r²SCAN gives Ca2Pd3Ga4Sn (P-4m2) an average Bader charge of Ca of 1.43 e, an average Bader charge of Pd of -1.01 e, an average Bader charge of Ga of 0.06 e and an average Bader charge of Sn of -0.08 e. r²SCAN+rVV10 predicts that rhombohedral CaSn₂P₂ (R3̄m) has an average Bader charge of Ca of 1.43 e, an average Bader charge of Sn of 0.63 e and an average Bader charge of P of -1.35 e. r²SCAN gives EuRh2Ge2 (I4/mmm) an average Bader charge of Eu of 1.40 e, an average Bader charge of Rh of -0.61 e and an average Bader charge of Ge of -0.09 e. r²SCAN predicts that orthorhombic La₂Mg₄RuPd (Amm2) has an average Bader charge of La of 1.09 e, an average Bader charge of Mg of 1.00 e, an average Bader charge of Ru of -3.31 e and an average Bader charge of Pd of -2.87 e. r²SCAN gives triclinic K₂Pb₄Si₈O₂₁ (P1̄) an average Bader charge of K of 0.89 e, an average Bader charge of Pb of 1.43 e, an average Bader charge of Si of 3.33 e and an average Bader charge of O of -1.63 e. r²SCAN gives orthorhombic Mn₂CoGe (Imm2) an average Bader charge of Mn of 0.42 e, an average Bader charge of Co of -0.22 e and an average Bader charge of Ge of -0.62 e. r²SCAN predicts that orthorhombic Ag₄Zn₂Ga (Cmmm) has an average Bader charge of Ag of -0.15 e, an average Bader charge of Zn of 0.27 e and an average Bader charge of Ga of 0.08 e. r²SCAN predicts that Ti3Zn2Al4 (C2/m) has an average Bader charge of Ti of 1.05 e, an average Bader charge of Zn of -1.59 e and an average Bader charge of Al of 0.01 e.